Computed values

Task: estimate the r2SCAN result for FeCrNbTa (110) (space group P4mm) (4.3 Å slab).
Answer: work function 4.5 eV

Q: What does r2SCAN give for Al₁₀Ru₂Gd (111) (space group Cmcm) (2 Al termination above Al)?
A: The work function is 4.4 eV.